Computed values

Formula  Symmetry  Functional  Remark  Result
NaLi$_{3}$Ca$_{4}$Tl$_{4}$Sn$_{4}$  P$\bar{4}$3m  DFT (PBEsol)  -  cell volume 401.2 Å³; number of formula units Z 1
InGe  Fd-3m  DFT (PBEsol)  -  cell volume 351.5 Å³; number of formula units Z 8
wurtz-stannite Ag$_{2}$CdSiS$_{4}$  -  DFT (PBEsol)  -  cell volume (16 atoms) 344.0 Å³
Be$_{13}$C$_{5}$N$_{2}$  I$\bar{4}$m2  DFT (r2SCAN)  -  cell volume (Z = 2) 270.8 Å³
In$_{2}$GaN$_{3}$  P$\bar{3}$m1  GFN1-xTB (tight binding)  -  cell volume (Z = 1) 78.53 Å³
Lu3TiO6  Ia-3  r²SCAN+U  -  cell volume 1052 Å³; number of atoms in the cell 80; volume per atom 13.15 Å³
Ca2Ni3Ge  R-3m  r²SCAN+rVV10  -  cell volume (hexagonal axes, Z = 3) 282.2 Å³
Ni$_{2}$AuIn  P4/mmm  rev-vdW-DF2  -  cell volume 58.22 Å³; number of atoms in the cell 4
CaMg$_{2}$As$_{2}$  P$\bar{3}$m1  PET-OMAD-S (machine-learned potential)  -  cell volume (5 atoms) 114.5 Å³
SnGe$_{3}$Cl$_{8}$  P$\bar{6}$m2  rev-vdW-DF2  -  cell volume 342.2 Å³; number of atoms in the cell 12
TlO$_{3}$Cl  R3m  hybrid DFT (HSE06)  doubtful: it relaxed to a cell whose proportions differ from the given one's by over 8%  cell volume (hexagonal axes) 288.4 Å³; number of atoms in the cell 15
Sc$_{2}$Te  I4/mmm  DFT (r2SCAN)  -  cell volume (12 atoms) 271.8 Å³; volume per atom 22.65 Å³
C$_{8}$H$_{18}$N$_{2}$S$_{4}$  C2/m  rVV10  -  cell volume 689.6 Å³; number of formula units Z 2
fcc Ir  Fm-3m  DFT (PBEsol)  -  cell volume 56.24 Å³; number of atoms in the cell 4
Mg$_{11}$Cd$_{6}$Zn$_{12}$GeSe$_{30}$  P1  HSEsol  -  cell volume (60 atoms) 1496 Å³
VMo  Cmmm  mBEEF  -  cell volume 56.85 Å³; number of formula units Z 2
Co4Mn3  R-3m  DFT (PBEsol)  -  cell volume (hexagonal axes, 21 atoms) 211.2 Å³
FeCoSi  P6$_{3}$/mmc  DFT (PBEsol)  -  cell volume 63.86 Å³; number of atoms in the cell 6
CoMnFeTaO$_{6}$  P1  DFT (r2SCAN)  -  cell volume 217.0 Å³; number of atoms in the cell 20
TaMo$_{2}$  P4/nmm  DFT (r2SCAN)  -  cell volume 98.15 Å³; number of atoms in the cell 6
GaHfSbO$_{6}$  P321  r²SCAN+rVV10  -  cell volume (27 atoms) 301.9 Å³
Li$_{5}$Pt$_{2}$H$_{12}$  C2  DFT (r2SCAN)  -  cell volume (38 atoms) 355.3 Å³
W$_{2}$Se$_{3}$Te  P3m1  DFT (LDA)  -  cell volume 124.2 Å³; number of atoms in the cell 6
VNbCN  R3m  PET-OMat-S (machine-learned potential)  -  cell volume (hexagonal axes, 12 atoms) 122.3 Å³